r²SCAN+rVV10 run on tetragonal CH3NdO7S (P41, tetragonal) finished: volume of the unit cell (52 atoms) = 548.1 Å³
r²SCAN+U run on HgMnTe3O12 (P2) finished: volume of the unit cell = 231.7 Å³, number of atoms in the cell = 17